DFT results

1. Hf16CrSc7N16 in Fmmm: r²SCAN unit cell volume (160 atoms) 2219 Å³, volume per atom 13.87 Å³
2. AlPdZrLi in F-43m: vdW-DF-cx unit cell volume 254.5 Å³, number of atoms in the cell 16, volume per atom 15.91 Å³
3. ScGaO3 in R-3c: r²SCAN unit cell volume (hexagonal axes) 347.8 Å³, number of atoms in the cell 30
4. B2 ZrRu in Pm-3m: SevenNet-0 (machine-learned potential) unit cell volume (2 atoms) 35.37 Å³, volume per atom 17.68 Å³